We ran r²SCAN on FeB-type thorium monosilicide and found that its cell volume (8 atoms) is 195.1 Å³ and its volume per atom is 24.39 Å³.
When Pt$_2$GeSi (Pmn2$_1$) is calculated with SevenNet-l3i5 (machine-learned potential), the cell volume (8 atoms) is 129.7 Å³.
We ran TM on Cs2CuPbF6 (Fm-3m) and found that its cell volume (Z = 4) is 709.3 Å³.
We ran r2SCAN+rVV10 on LiInP$_2$Se$_6$ (P$\bar{3}$1c) and found that its cell volume is 480.0 Å³ and its number of formula units Z is 2.
We ran MACE-MPA-0+D3(BJ) (machine-learned potential) on In4Ga2Te3Se3 (P3m1) and found that its cell volume (12 atoms) is 366.1 Å³.
We ran r²SCAN on Y$_2$Fe$_2$Rh$_3$B$_4$ (Fmmm) and found that its cell volume is 581.2 Å³ and its number of formula units Z is 4.
When MoZn$_8$ (I4/mmm) is calculated with HSE06, the cell volume (18 atoms) is 262.3 Å³.
When Y4Sb3Se (Cmmm) is calculated with PBEsol, the cell volume is 436.5 Å³ and the number of atoms in the cell is 16.
We ran r²SCAN on Sn$_3$Si$_3$N$_8$ (Pm) and found that its cell volume is 185.7 Å³, its number of formula units Z is 1 and its volume per atom is 13.26 Å³.
We ran LDA on CsGaTe$_2$ (P4$_2$/m) and found that its cell volume (8 atoms) is 377.2 Å³ and its volume per atom is 47.15 Å³.
When CsTc$_2$As$_2$ (I4/mmm) is calculated with r²SCAN, the cell volume (10 atoms) is 240.4 Å³.
When Ta$_2$NiSi$_2$ (Immm) is calculated with SevenNet-0 (machine-learned potential), the cell volume is 142.8 Å³ and the number of formula units Z is 2.
When MnZn2Ga (P4/mmm) is calculated with r²SCAN, the cell volume (Z = 1) is 55.88 Å³ and the volume per atom is 13.97 Å³.
When Ga$_2$AlPAs$_2$ (P3m1) is calculated with MACE-MPA-0 (machine-learned potential), the cell volume (Z = 1) is 135.4 Å³.
When Y2OS2 (Cmc21) is calculated with rVV10, the cell volume (Z = 4) is 397.8 Å³ and the volume per atom is 19.89 Å³.
We ran AM05 on CoNiVSi$_3$ (I2$_1$2$_1$2$_1$) and found that its cell volume is 308.2 Å³, its number of atoms in the cell is 24 and its volume per atom is 12.84 Å³.
When Nb$_2$B (I4/mcm) is calculated with PET-OMat-S (machine-learned potential), the cell volume (12 atoms) is 167.1 Å³ and the volume per atom is 13.92 Å³.
When CsRb$_2$MoCl$_6$ (Pmmn) is calculated with r2SCAN+U+rVV10, the cell volume is 718.6 Å³, the number of formula units Z is 2 and the volume per atom is 35.93 Å³.
When γ-titanium aluminide is calculated with EAM (force field), the cell volume (Z = 1) is 33.46 Å³.
When Au$_3$Ag (Cmmm) is calculated with MACE-MPA-0 (machine-learned potential), the cell volume (Z = 2) is 144.1 Å³.
When CsCdInTe$_3$ (C2/c) is calculated with vdW-DF-cx, the cell volume is 3823 Å³ and the number of formula units Z is 16.
We ran r²SCAN on KNpIrH$_6$ (P4/nmm) and found that its cell volume (18 atoms) is 224.8 Å³.
When Na$_2$Tl (P$\bar{3}$m1) is calculated with r²SCAN, the cell volume (3 atoms) is 84.42 Å³.
When LaY3Ag2 (P4/mmm) is calculated with PBEsol, the cell volume (6 atoms) is 157.5 Å³.